Calculated properties

crystal; symmetry; method; result
Cu2AuGaSe4; I-42m, No. 121; PET-OMat-S (machine-learned potential); "cell volume (Z = 2) 366.9 Å³; volume per atom 22.93 Å³"
Y4NiRu3Ga; Cm, No. 8; MACE-MPA-0 (machine-learned potential); "cell volume 374.5 Å³; number of formula units Z 2"
Mn2OS; I-42d, No. 122; GGA-PBE; "cell volume 253.1 Å³; number of formula units Z 4; volume per atom 15.82 Å³"
Cd2Pd6B; Fm-3m, No. 225; PET-MAD-S 1.6 (machine-learned potential); cell volume (36 atoms) 540.3 Å³
La3Au4; R-3, No. 148; r2SCAN meta-GGA; "cell volume (hexagonal axes, 42 atoms) 1081 Å³; volume per atom 25.73 Å³"
KBa3; P63/mmc, No. 194; r2SCAN meta-GGA; "cell volume 554.6 Å³; number of atoms in the cell 8; volume per atom 69.32 Å³"
TiZnRhGa; I-4m2, No. 119; r2SCAN meta-GGA; "cell volume 113.8 Å³; number of atoms in the cell 8"
w-indium mononitride; -; MACE-MPA-0 (machine-learned potential); cell volume (Z = 2) 64.68 Å³
ScSH; P-6m2; r²SCAN+D3(BJ)-ATM; "cell volume 36.88 Å³; number of atoms in the cell 3; volume per atom 12.29 Å³"
Ru2Mo2Si3Ge; P4mm; DFT-LDA; "cell volume 104.5 Å³; number of formula units Z 1"
Sr2RhC2; P-3m1, No. 164; r2SCAN meta-GGA; cell volume (Z = 1) 104.8 Å³
HfSnSiGeO8; Imm2; GGA-PBEsol; cell volume (Z = 2) 250.6 Å³
K2Ce(PO4)2; I41/amd, No. 141; HSE06 hybrid DFT; "cell volume 827.3 Å³; number of formula units Z 4"
ScLiAlSn; Pmmm, No. 47; GGA-PBEsol; "cell volume 74.45 Å³; number of formula units Z 1; volume per atom 18.61 Å³"
HfSiC2; P-4m2; PET-MAD-S 1.6 (machine-learned potential); "cell volume (Z = 1) 51.40 Å³; volume per atom 12.85 Å³"
Ni3Cu3Sn2; R-3m, No. 166; GGA-PBEsol; "cell volume (hexagonal axes, Z = 3) 318.5 Å³; volume per atom 13.27 Å³"
Ni7GaP2; I4/mmm, No. 139; r2SCAN meta-GGA; "cell volume 228.1 Å³; number of atoms in the cell 20; volume per atom 11.40 Å³"
TiTa5NiPt; Pmm2; HSE06 hybrid DFT; "cell volume (Z = 1) 131.8 Å³; volume per atom 16.47 Å³"
PbHoF5; C2/c; HSE06 hybrid DFT; "cell volume 394.5 Å³; number of atoms in the cell 28; volume per atom 14.09 Å³"
MoSeTe; P63mc; r²SCAN+D3(BJ); "cell volume 136.5 Å³; number of formula units Z 2"
Ho2Ni5B4; C2/m, No. 12; r2SCAN meta-GGA; "cell volume (22 atoms) 255.9 Å³; volume per atom 11.63 Å³"
Au2Zn3; Fdd2, No. 43; r2SCAN meta-GGA; "cell volume 615.2 Å³; number of formula units Z 8"
Zr6C5N; P-3m1, No. 164; r2SCAN meta-GGA; "cell volume 155.3 Å³; number of formula units Z 1; volume per atom 12.94 Å³"
Rb2NaCuS2; Ibam, No. 72; r²SCAN+rVV10; cell volume (Z = 4) 627.4 Å³